DFT results

With r2SCAN with spin–orbit coupling, we obtain for electrons as charge carriers in BaMg2(AsO4)2 (R-3, no. 148) a thermopower at 600 K for a doping level of 1e+18 cm⁻³ of -482 μV/K, a thermopower at 600 K for a doping level of 1e+19 cm⁻³ of -287 μV/K and a thermopower at 600 K for a doping level of 1e+20 cm⁻³ of -116 μV/K.
With r2SCAN+rVV10, we obtain for 3R-MoSeS (at 300 K) a median speed of heat-carrying phonons along the highest-κ direction of 2.8 km/s and a median phonon scattering time for heat-carrying modes in the direction of best heat conduction of 30 ps.
Calculations on Cs3NdPm2S6 (C2/m, no. 12) with r2SCAN+rVV10 shifted to the HSE06 gap (remark: 4f levels left out) yield a threshold energy for direct absorption of 1 per micrometer of 3.41 eV, a theoretical onset energy in excess of the band gap E_g of 0.42 eV, a threshold energy for direct absorption of 10 per micrometer of 3.57 eV, a direct-transition absorption coefficient α(589 nm) of 0.00 per μm and a η_max of an ideal 0.5 μm thick solar cell (direct transitions only) of 1.5 %.
Calculations on Mg2Ga2Te5 (P-3m1, no. 164) with HSE06+D3 yield an enthalpy of formation of -0.65 eV per atom.
Calculations on a Pnma SrSnO3(010)/Pm-3m SrTiO3(100) stack with r2SCAN+rVV10 with HSE06 band edges yield a band offset VBM(film) − VBM(substrate) of -0.495 eV and a band offset CBM(film) − CBM(substrate) of -0.257 eV.
With HSE06 with spin–orbit coupling, we obtain for holes in C7H9N2NaO6 (P-1) a peak τ-scaled power factor σS²/τ at 300 K of 7.6 ×10¹⁰ W/(m K² s), a peak τ-scaled power factor σS²/τ at 600 K of 12 ×10¹⁰ W/(m K² s) and a peak τ-scaled power factor σS²/τ at 900 K of 14 ×10¹⁰ W/(m K² s).
With r2SCAN with spin–orbit coupling, we obtain for BaMgSi (Pnma) (remark: The undoped crystal's own electrons and holes change the coefficient by 10 μV/K or more up to 10¹⁸ per cm³ at 300 K, up to 10¹⁹ at 600 K and up to 10²⁰ at 900 K, and the second set's often at heavier doping and lower temperature too. Those values hang on the gap, and on giving electrons and holes the same relaxation time. r2SCAN usually makes a gap too narrow. HSE06 gives these bands a gap of 0.37 eV) a Seebeck coefficient S (undoped, DOS scattering, 300 K) of -170 μV/K, a Seebeck coefficient S (undoped, DOS scattering, 600 K) of -124 μV/K and a Seebeck coefficient S (undoped, DOS scattering, 900 K) of -74 μV/K.
Calculations on N(S) in Cu2HgSiSe2S2 (Fmm2, no. 42) (in the growth that favours it most) with r2SCAN with HSE06 band edges yield a formation energy with the Fermi level at midgap of 2.86 eV.
Calculations on Co3Pt (Pmmn, no. 59) with r2SCAN yield a N(E_F) of 0.51 per eV per atom.
With HSEsol, we obtain for Ti2Pt2In(100) (P4/mbm, no. 127) (3.7 Å film) a theoretical electronic band gap of 0.00 eV.
Calculations on K2ZnSiTe4 (C2/c, no. 15) with r2SCAN yield a ρ of 4.00 g/cm3, an energy above the convex hull of competing phases of 7 meV per atom and a crystal binding energy relative to isolated atoms of 2.85 eV per atom.
Calculations on Va(F) in Sn3F8 (P2_1/c, no. 14) (site 4e at 0.27 0.69 0.46) with r2SCAN+rVV10 with HSE06 band edges (remark: further charges may be stable) yield a transition level ε(+1/-1) measured from the VBM of 1.97 eV and a transition level ε(+1/-1) measured down from the CBM of 2.53 eV.